At the r²SCAN level, thortveitite-type Er2Si2O7 (600 K) shows an intragranular κ_lat along the a axis (grain size 100 nm) of 4.0 W/mK, a single-grain lattice thermal conductivity κl (b axis, 100 nm grain) of 2.2 W/mK and a phonon thermal conductivity in the c direction inside one 100 nm grain of 2.9 W/mK. According to r²SCAN+rVV10, Tb2ErIn3Te6 [C2/m] has a closest Er–Te contact distance of 3.06 Å, a closest Tb–Te contact distance of 3.09 Å and a closest In–Te contact distance of 3.36 Å. According to r²SCAN, La3Pt2Sn3 [Cmcm] has a closest Pt–Sn contact distance of 2.72 Å, a closest La–Pt contact distance of 3.18 Å and a closest La–Sn contact distance of 3.28 Å. According to rVV10, NbReS3Se [P3m1] has a lowest zone-centre optic mode frequency (negative when imaginary) of 26.71 1/cm. At the r²SCAN with HSE06 band edges level, interstitial H in BaCl2·H2O [Pnma] shows an E(+/-) - E_VBM of 3.49 eV and an E_CBM - E(+/-) of 3.12 eV. According to r²SCAN, a film of Lu on O-terminated diamond (111) has an interface energy E_int of -7.60 J/m^2. According to r²SCAN+rVV10 with HSE06 band edges, an orthorhombic ZrGe2 (010) contact to cubic LiBr (100) (remark: this method failed a lab check: a barrier's change between two metals on one substrate) has an electron injection barrier of 2.24 eV and a hole injection barrier of 3.89 eV. According to HSE06, Fe2Pd3Au [P4/mmm] has a DOS within ~0.2 eV of EF of 0.314 states/eV per atom, a near-EF spin polarization of -31.84 % and a highest spin magnetic moment among all atomic sites of 3.544 μ_B. At the r²SCAN level, CaBi2O4 [Fdd2] shows a splitting of the top two valence bands of 1.36 eV. According to r²SCAN, Sr6N3Br2F [P-3m1] has a principal EFG component Vzz at the Br site of 7.93 ×10²¹ V/m², a quadrupole asymmetry parameter for bromine of 0.00, a magnitude of CQ(Br) of 59.2 MHz, a highest ν_NQR(Br) of 29.6 MHz, a principal EFG component Vzz at the F site of -1.31 ×10²¹ V/m² and a quadrupole asymmetry parameter for fluorine of 0.00. According to r²SCAN, CaAl2SiO6 [C2] has an elastic stiffness C11 of 264 GPa, an elastic stiffness C12 of 96.4 GPa, an elastic stiffness C13 of 89.9 GPa, an elastic stiffness C22 of 262 GPa, an elastic stiffness C23 of 92.1 GPa and an elastic stiffness C33 of 290 GPa. According to r²SCAN, Ca3Rh2Pd2As4 [P-3m1] has an orbital-resolved DOS at EF for Ca 3d (eV⁻¹ per Ca atom) of 0.21, an orbital-resolved DOS at EF for Rh 4d (eV⁻¹ per Rh atom) of 0.87, an orbital-resolved DOS at EF for Pd 4d (eV⁻¹ per Pd atom) of 0.36, an orbital-resolved DOS at EF for As 4s (eV⁻¹ per As atom) of 0.030 and an orbital-resolved DOS at EF for As 4p (eV⁻¹ per As atom) of 0.52. At the r²SCAN with HSE06 band edges level, an O interstitial in P4ON6 [Pnnm] (in equilibrium with the competing phases the host would decompose into) shows a defect formation energy at the valence band maximum (q = 0) of 4.15 eV, a defect formation energy at the valence band maximum (q = -1) of 6.49 eV and a defect formation energy at the valence band maximum (q = -2) of 8.35 eV. At the r²SCAN level, Tl3CrNp2S6 [C2/m] shows an electron effective mass mn* (density of states) of 3.5 m_0, a CB effective density of states at 300 K of 1.6e+20 cm⁻³, an energy of the next same-spin conduction band above the lowest conduction band of 0.07 eV, a hole effective mass mh* of 4.0 m_0, a mdh* of 4.8 m_0 and an effective density of states in the valence band at 300 K of 2.6e+20 cm⁻³. At the r²SCAN level, La6CO5 [C2/m] shows an imaginary dielectric function ε2 (interband only) at 0.5 eV of 16, an imaginary dielectric function ε2 (interband only) at 0.75 eV of 3.9, an imaginary dielectric function ε2 (interband only) at 1 eV of 1.5, an imaginary dielectric function ε2 (interband only) at 1.25 eV of 0.79, an imaginary dielectric function ε2 (interband only) at 1.5 eV of 0.47 and an imaginary dielectric function ε2 (interband only) at 2 eV of 2.7. At the r²SCAN level, YAg7Al5 [Imm2] shows an orbital-resolved DOS at EF for Y 4d (eV⁻¹ per Y atom) of 1.02, an orbital-resolved DOS at EF for Ag 4d (eV⁻¹ per Ag atom) of 0.052 and an orbital-resolved DOS at EF for Al 3p (eV⁻¹ per Al atom) of 0.29. At the HSE06 + SOC level, CaRh2Si2 [I4/mmm] shows an intrinsic a-axis conductivity normalised by the relaxation time τ at 300 K of 400 ×10¹⁸ per Ω m s, an intrinsic a-axis conductivity normalised by the relaxation time τ at 600 K of 400 ×10¹⁸ per Ω m s, an intrinsic a-axis conductivity normalised by the relaxation time τ at 900 K of 400 ×10¹⁸ per Ω m s, an undoped electrical conductivity over relaxation time along the c axis at 300 K of 750 ×10¹⁸ per Ω m s, an undoped electrical conductivity over relaxation time along the c axis at 600 K of 750 ×10¹⁸ per Ω m s and an undoped electrical conductivity over relaxation time along the c axis at 900 K of 740 ×10¹⁸ per Ω m s. At the r²SCAN+rVV10 level, Li2Pt(OH)6 [P-3] shows a theoretical lowest direct energy gap with spin–orbit effects of 3.10 eV. According to CHGNet 0.3.0 (machine-learned potential), fluorite-type NiSi2 (under biaxial strain of -2.25% in the (110) plane) has a lowest zone-centre optic mode frequency (negative when imaginary) of -88.76 1/cm. According to r²SCAN, La6NiIr2Pt [R3] has a CIE 1976 lightness of 73, a redness (a*) of 1, a CIELAB b* of -1 and a chroma in the CIE L*a*b* colour space of 1. According to HSE06, Ca3SbP [Pm-3m] has a theoretical band gap of 1.23 eV. According to HSE06, CaMgZn2(NH2)3F5 [P1] has a heat of formation of -1.60 eV per atom. According to r²SCAN + SOC, BiScS3 [R3c] (remark: The undoped crystal's own electrons and holes change the coefficient by 10 μV/K or more up to 10¹⁸ per cm³ at 900 K, and the second set's often at heavier doping and lower temperature too. Those values hang on the gap, and on giving electrons and holes the same relaxation time. r2SCAN usually makes a gap too narrow. HSE06 gives these bands a gap of 1.61 eV) has an intrinsic conductivity normalised by the relaxation time τ at 600 K of 7e-05 ×10¹⁸ per Ω m s and an intrinsic conductivity normalised by the relaxation time τ at 900 K of 0.0059 ×10¹⁸ per Ω m s. At the r²SCAN+rVV10 level, Sr3TaP3O [Pnma] shows an elastic stiffness C44 of 16.5 GPa, an elastic stiffness C55 of 23.4 GPa and an elastic stiffness C66 of 22.8 GPa. At the r²SCAN+rVV10 level, InS [P6_3/mmc] shows a mean atoms-in-molecules (AIM) charge on In of 0.89 e and a mean atoms-in-molecules (AIM) charge on S of -0.89 e. At the HSE06 level, the (0001) surface of VIr3 [P63/mmc] (8.6 Å film) (remark: doubtful: it includes the strain energy of another functional's geometry) shows a γ_surf of 2.98 J/m^2. At the r²SCAN level, Y3Mg2RuIr2Zn [Amm2] shows a volume-normalized absorption cross section of a small nanosphere in water (400–700 nm) of 13 μm²/μm³ and a volume-normalized absorption cross section of a small nanosphere in water (700–1350 nm) of 4.3 μm²/μm³. According to r²SCAN with HSE06 band edges, a Sn dopant on a Bi site in γ-BiB3O6 has an unpaired-spin count for q = +1 of 0.00, an unpaired-spin count for q = 0 of 1 and an unpaired-spin count for q = -1 of 0.00. According to r²SCAN with HSE06 band edges, a crystalline Nb3YC4 electrode on a-HfSiO4, with 7 interfacial O atoms per nm² (remark: a learned potential made the glass; doubtful) has a hole injection barrier of 4.655 eV. At the r²SCAN level, Ag2AuSbS4 [Pmn21] shows an energy above the convex hull of 85 meV/atom, a cohesive energy of 3.05 eV per atom, a calculated density of 5.75 g/cm3 and a ΔEf with SOC of -0.100 eV per atom. According to HSE06, Ag2TiSiO5 [P4/nmm] has a theoretical band gap of 3.04 eV. According to r²SCAN + SOC, Cs2La2CeS6 [C2/m] has a hole-band spin splitting of 0.00 meV, a valence-band linear Rashba/Dresselhaus spin-splitting coefficient of 0.00 eV Å, a CB spin splitting of 0.00 meV and a spin-splitting strength α in the conduction band of 0.00 eV Å.